First-principles data

Compound	Space group	Case	Method	Remark	Result
Ni$_3$AgIn$_4$	Im$\bar{3}$m, cubic	sheared by +2.25% between the [001] and [110] axes	LDA	-	density of states within about 0.2 eV of the Fermi energy 0.390 states/eV per atom
VGaO3	P63/mmc	-	r²SCAN	doubtful: the run may have ended in a false, metastable or unconverged electronic or spin state	density of states within about 0.2 eV of the Fermi energy 0.947 states/eV per atom; spin polarisation in the vicinity of the Fermi level 100 %; maximum spin magnetic moment on a single atom 1.931 μ_B
ZrCoAs	P4/nmm, tetragonal	-	LDA	-	density of states within about 0.2 eV of the Fermi energy 0.885 states/eV per atom
Ti4CN3	Cmmm	-	HSE	-	density of states within about 0.2 eV of the Fermi energy 0.267 states/eV per atom
MnCr4Al	F-43m	on the lattice of WCr4Al	r²SCAN	-	density of states within about 0.2 eV of the Fermi energy 0.735 states/eV per atom; spin polarisation in the vicinity of the Fermi level 27.94 %; maximum spin magnetic moment on a single atom 3.159 μ_B
Sc$_4$GaC$_2$Sb	P$\bar{6}$m2, hexagonal	-	r²SCAN	-	density of states within about 0.2 eV of the Fermi energy 0.246 states/eV per atom; Voigt–Reuss–Hill shear modulus 66.87 GPa; Young's modulus (Voigt–Reuss–Hill average) 164.3 GPa; C11 198.8 GPa; C12 66.35 GPa; C13 43.03 GPa
Ta2MoSe2Te4	P3m1	-	rev-vdW-DF2	-	density of states within about 0.2 eV of the Fermi energy 0.827 states/eV per atom
W3B4	Immm	-	HISS+SOC	-	density of states within about 0.2 eV of the Fermi energy 0.291 states/eV per atom
Ti$_4$NbCo$_5$	P4/mmm, tetragonal	-	GGA-PBEsol	-	density of states within about 0.2 eV of the Fermi energy 1.003 states/eV per atom; spin polarisation in the vicinity of the Fermi level 9.74 %; maximum spin magnetic moment on a single atom 0.724 μ_B
TiTaNi$_2$Al$_4$	Pmm2, orthorhombic	-	optPBE-vdW	-	density of states within about 0.2 eV of the Fermi energy 0.732 states/eV per atom
CrB-type NbB	-	sheared by +4.5% between the [001] and [010] axes	r2SCAN+SOC	-	density of states within about 0.2 eV of the Fermi energy 0.228 states/eV per atom; average Fermi velocity 6.054 10⁵ m/s; energy relative to the unstrained structure 14.43 meV atom⁻¹; tangential stress 8.950 GPa
La3Zn4Si2	P-62m	on the lattice of Sc3Zn4Si2	r2SCAN+SOC	-	density of states within about 0.2 eV of the Fermi energy 0.420 states/eV per atom
Heusler MnCo2Ti	Fm-3m	on the lattice of MnCo2Sn	LDA	-	density of states within about 0.2 eV of the Fermi energy 0.648 states/eV per atom; average Fermi velocity 2.513 10⁵ m/s; spin polarisation in the vicinity of the Fermi level 29.87 %; maximum spin magnetic moment on a single atom 2.964 μ_B
MgTa$_4$InC$_2$	P$\bar{6}$m2, hexagonal	-	GGA-PBEsol	-	density of states within about 0.2 eV of the Fermi energy 0.408 states/eV per atom
Y$_5$PdTe$_4$	-	slab model of the (110) surface, ≈13-Å-thick layer with the outermost Te substituted by S, indices in the ordered crystal's lattice basis	r²SCAN	-	density of states within about 0.2 eV of the Fermi energy 0.756 states/eV per atom
FeCo$_4$Pd$_2$Pt$_3$	Pmm2, orthorhombic	under 10 GPa pressure	r²SCAN	-	density of states within about 0.2 eV of the Fermi energy 0.689 states/eV per atom; spin polarisation in the vicinity of the Fermi level -55.22 %; maximum spin magnetic moment on a single atom 3.176 μ_B
Y$_6$LuGaO	F$\bar{4}$3m, cubic	-	rMS-RPBEl	-	density of states within about 0.2 eV of the Fermi energy 0.731 states/eV per atom
Re$_5$Ga	Cmmm, orthorhombic	+3% isotropic strain within the (100) plane	r²SCAN	-	density of states within about 0.2 eV of the Fermi energy 0.947 states/eV per atom; energy relative to the unstrained structure 28.88 meV atom⁻¹; direction-averaged in-plane stress σ$_{ip}$ (positive for tension) 9.539 GPa
NbAu$_4$	I4/m, tetragonal	[001] axis strained uniaxially by -2.4%	HSEsol	-	density of states within about 0.2 eV of the Fermi energy 0.665 states/eV per atom; energy relative to the unstrained structure 3.843 meV atom⁻¹; uniaxial stress σ (positive in tension) -2.639 GPa
IrCuZnGa	I$\bar{4}$m2, tetragonal	+1.2% isotropic strain within the (001) plane	LDA	-	density of states within about 0.2 eV of the Fermi energy 0.334 states/eV per atom; average Fermi velocity 7.045 10⁵ m/s
SrRh$_2$Se$_6$	P$\bar{3}$1m, trigonal	-	r²SCAN	-	density of states within about 0.2 eV of the Fermi energy 0.397 states/eV per atom; Voigt–Reuss–Hill shear modulus 22.86 GPa; Young's modulus (Voigt–Reuss–Hill average) 62.23 GPa; C11 116.6 GPa; C12 68.91 GPa; C13 51.99 GPa
Lu2CuAl3	P3m1	on the lattice of Y2CuAl3	PBEsol+SOC	-	density of states within about 0.2 eV of the Fermi energy 0.397 states/eV per atom
Zr$_4$TiAg	P4/mmm, tetragonal	-	r2SCAN+SOC	-	density of states within about 0.2 eV of the Fermi energy 1.149 states/eV per atom
Fe$_2$Co$_3$	P3m1, trigonal	[0001] axis strained uniaxially by -1%	r²SCAN	-	density of states within about 0.2 eV of the Fermi energy 0.873 states/eV per atom; spin polarisation in the vicinity of the Fermi level -71.37 %; maximum spin magnetic moment on a single atom 2.792 μ_B; energy relative to the unstrained structure 1.400 meV atom⁻¹; uniaxial stress σ (positive in tension) -3.213 GPa
Y$_2$Pd$_2$Co	Immm, orthorhombic	under 15 GPa pressure	LDA	-	density of states within about 0.2 eV of the Fermi energy 0.857 states/eV per atom
Ba4LiZn	P4/mmm	-	vdW-DF-cx	-	density of states within about 0.2 eV of the Fermi energy 1.196 states/eV per atom
TmMg$_3$	Pm$\bar{3}$m, cubic	-	HISS	doubtful: the run may have ended in a false, metastable or unconverged electronic or spin state	density of states within about 0.2 eV of the Fermi energy 2.079 states/eV per atom; spin polarisation in the vicinity of the Fermi level -72.57 %; maximum spin magnetic moment on a single atom 1.349 μ_B
monoclinic wolframite-type CuWO$_4$(010) slab	-	5.5 Å slab	GGA-PBEsol	not the ground state	density of states within about 0.2 eV of the Fermi energy 0.238 states/eV per atom; spin polarisation in the vicinity of the Fermi level -32.36 %; maximum spin magnetic moment on a single atom 0.562 μ_B
ZrFeGa	P$\bar{6}$2m, hexagonal	-	vdW-DF3-opt2	-	density of states within about 0.2 eV of the Fermi energy 0.928 states/eV per atom
NiTeBr	C2/m, monoclinic	-	r2SCAN+D3(BJ)	-	density of states within about 0.2 eV of the Fermi energy 0.787 states/eV per atom
Co$_2$PtTe$_6$	P$\bar{3}$1m, trigonal	-	GGA-PBEsol	-	density of states within about 0.2 eV of the Fermi energy 0.500 states/eV per atom; Voigt–Reuss–Hill shear modulus 31.72 GPa; Young's modulus (Voigt–Reuss–Hill average) 81.76 GPa; C11 143.7 GPa; C12 62.08 GPa; C13 38.27 GPa
Ca$_8$Mg$_2$Rh	-	slab model of the (001) surface, ≈13-Å-thick layer with the outermost Ca substituted by Ba, indices in the ordered crystal's lattice basis	TASK	-	density of states within about 0.2 eV of the Fermi energy 0.872 states/eV per atom